First-principles data

- orthorhombic CaNiSnO9P2 (No. 62): r2SCAN+U ΔH_f -2.44 eV per atom